Computed values

anhydrite (CaSO4) (space group Cmcm), N on O's site, site 8g at 0.17 0.51 0.25, in the growth that favours it most; r2SCAN with HSE06 band edges (remark: further charges may be stable); ΔEf(q = 0) with the Fermi energy at the VBM 3.47 eV; ΔEf(q = -1) with the Fermi energy at the VBM 6.54 eV
orthorhombic Au2BaP4 (space group Fddd), As replacing P, in the growth that favours it most; r2SCAN with HSE06 band edges; ΔEf(q = 0) with the Fermi energy at the VBM 0.09 eV
Na2Ba2UO2S4 (space group P-1), K on Ba's site, in the growth that favours it most; r2SCAN with HSE06 band edges (remark: further charges may be stable); ΔEf(q = 0) with the Fermi energy at the VBM 0.75 eV; ΔEf(q = -1) with the Fermi energy at the VBM 1.47 eV
Ga3AlSb4 (space group P-43m), Pr on Ga's site, in the growth that favours it most; r2SCAN+rVV10 with HSE06 band edges; ΔEf(q = +1) with the Fermi energy at the VBM 2.87 eV; ΔEf(q = 0) with the Fermi energy at the VBM 2.56 eV; ΔEf(q = -1) with the Fermi energy at the VBM 3.91 eV; ΔEf(q = -2) with the Fermi energy at the VBM 5.06 eV
RhSb2 (space group P21/c), Rh vacancy, in the growth that favours it most; r2SCAN with HSE06 band edges (remark: further charges may be stable); ΔEf(q = 0) with the Fermi energy at the VBM 2.53 eV; ΔEf(q = -1) with the Fermi energy at the VBM 2.53 eV; ΔEf(q = -2) with the Fermi energy at the VBM 2.78 eV
Bi2O2(SO4) (space group C2/c), Ni on Bi's site, in the growth that favours it most; r2SCAN with HSE06 band edges (remark: further charges may be stable); ΔEf(q = 0) with the Fermi energy at the VBM 1.97 eV; ΔEf(q = -1) with the Fermi energy at the VBM 3.18 eV; ΔEf(q = -2) with the Fermi energy at the VBM 6.50 eV
AgInTe2 (space group I-42d), Te vacancy, in the growth that favours it most; r2SCAN+rVV10 with HSE06 band edges; ΔEf(q = +2) with the Fermi energy at the VBM 1.59 eV; ΔEf(q = 0) with the Fermi energy at the VBM 1.61 eV; ΔEf(q = -2) with the Fermi energy at the VBM 3.37 eV
triclinic TiMg4N4 (space group P-1), S replacing N, site 2i at 0.34 0.32 0.53, in the growth that favours it most; r2SCAN with HSE06 band edges (remark: further charges may be stable); ΔEf(q = +1) with the Fermi energy at the VBM -0.96 eV; ΔEf(q = 0) with the Fermi energy at the VBM 1.78 eV
8H-SiC, B replacing C, site 2b at 1/3 2/3 0.22, in the growth that favours it most; r2SCAN with HSE06 band edges; ΔEf(q = +1) with the Fermi energy at the VBM 1.66 eV; ΔEf(q = 0) with the Fermi energy at the VBM 2.04 eV; ΔEf(q = -1) with the Fermi energy at the VBM 2.94 eV
monoclinic ScSr3P3 (space group P21/c), Sc self-interstitial, in the growth that favours it most; r2SCAN+rVV10 with HSE06 band edges (remark: further charges may be stable); ΔEf(q = +3) with the Fermi energy at the VBM -3.34 eV; ΔEf(q = +2) with the Fermi energy at the VBM -2.07 eV; ΔEf(q = +1) with the Fermi energy at the VBM -0.26 eV
olivine Mg2GeO4, Mg vacancy, site 4a at 0 0 0, in the growth that favours it most; r2SCAN with HSE06 band edges; ΔEf(q = +3) with the Fermi energy at the VBM 3.42 eV; ΔEf(q = +2) with the Fermi energy at the VBM 3.52 eV; ΔEf(q = -1) with the Fermi energy at the VBM 5.68 eV; ΔEf(q = -2) with the Fermi energy at the VBM 8.31 eV
orthorhombic YBO2Se (space group Cmc21), Zr replacing Y, in the growth that favours it most; r2SCAN with HSE06 band edges; ΔEf(q = +1) with the Fermi energy at the VBM -0.80 eV; ΔEf(q = 0) with the Fermi energy at the VBM 1.35 eV; ΔEf(q = -1) with the Fermi energy at the VBM 4.28 eV